compound & symmetry & system & method & result \\
\hline
zinc germanium nitride & Pmc2$_{1}$, orthorhombic & temperature: 300, grain: 20 & Boltzmann equation in r2SCAN & directionally averaged lattice thermal conductivity κ$_{L}$ at 300 K from the r2SCAN phonon BTE 72.29 W/mK; worst-direction phonon thermal conductivity k$_{ph}$ at 300 K (Boltzmann transport, r2SCAN) 59.83 W/mK; ratio of κ$_{L}$ in the most conductive direction to that in the least conductive at 300 K (Boltzmann transport, r²SCAN) 1.41; mean ratio of phonon line width to phonon frequency at 300 K (DFT-BTE, r2SCAN) 0.60 %; coherence fraction κ$_{C}$/(κ$_{P}$ + κ$_{C}$) at 300 K from r2SCAN BTE calculations 0.00 %; direction-averaged κ$_{L}$ (r2SCAN, 300 K, 20 nm grains) 9.4 W/mK \\
ZrNiAs & Pnma & - & r²SCAN & Drude plasma energy ħΩ_p 2.70 eV; root-mean-square Fermi velocity 3.11 ×10⁵ m/s; bulk resistivity × electron mean free path 21.8 ×10⁻¹⁶ Ω m²; minimum plasma frequency 2.33 eV; largest principal value of ω$_{p}$ 3.22 eV; ρλ product along the best axis 15.8 ×10⁻¹⁶ Ω m² \\